## Zr6CuAs2, slab cut parallel to the (10-10) plane, thickness t ≈ 13 Å (ordered-cell indices), Ti substitution at the outermost Zr sites
PBEsol+DMFT results
γ: 18.558 mJ/(mol K²)

## NiAuIn2, slab cut parallel to the (11-20) plane, thickness ~8 Å, Al replacing the outermost In atoms
PBEsol+DMFT results
γ: 4.952 mJ/(mol K²)